DFT results

Task: estimate the r2SCAN result for EuFeOSe [P4/nmm].
Answer: electric field gradient (EFG) V_zz at selenium nuclei 0.36 ×10²¹ V/m² and selenium electric field gradient (EFG) asymmetry parameter 0.00

Q: What does a hydrogen-like model (on r2SCAN+rVV10's band mass) give for interstitial Ag in Cd3Se2S [Cc] (remark: a hydrogen-like estimate)?
A: The deepest defect level measured from the nearest band edge is 0.02 eV.